Calculations on the Sn(3d5/2) photoemission peak of ordered Sn0.25Ge0.75O2 (Immm) with HSE06 yield a binding energy relative to the valence band maximum of 481.20 eV.
Calculations on the Cu(2p3/2) photoemission peak of stannite Cu2ZnGeS4 with HSE06 yield a binding energy relative to the valence band maximum of 929.61 eV.
Calculations on the Sr(3d5/2) photoemission peak of Sr4PdO6 (R-3c) with HSE06 yield a binding energy relative to the valence band maximum of 129.45 eV.
Calculations on the Sc 2p3/2 core level of Sr3ScRhO6 (R-3c) with HSE06 yield a binding energy relative to the valence band maximum of 398.62 eV.
With HSE06, we obtain for the Zr(3d5/2) photoemission peak of BaZr4(PO4)6 (R-3) a binding energy relative to the valence band maximum of 178.54 eV.
Calculations on the As(3d5/2) photoemission peak of chalcopyrite ZnSiAs2 with HSE06 yield a binding energy relative to the valence band maximum of 40.18 eV.
Calculations on the Ge(3d5/2) photoemission peak of diamond-cubic Ge with HSE06 yield a binding energy relative to the valence band maximum of 28.96 eV.
Calculations on the V(2p3/2) photoemission peak of V2O3 (C2/c) with r²SCAN+U yield a binding energy relative to the valence band maximum of 514.55 eV.
With r2SCAN, we obtain for the Ag(3d) photoemission peak of Ag2ZnSiO4 (Pc) (reference: silver, in space group 225) a binding energy relative to the valence band maximum of 366.74 eV, a XPS chemical shift of -1.56 eV, an initial-state shift of -3.23 eV and a final-state contribution to the core-level shift of 1.67 eV.
With HSE06, we obtain for the Mo(3d5/2) photoemission peak of VMoO5 (P4/n) a binding energy relative to the valence band maximum of 229.42 eV.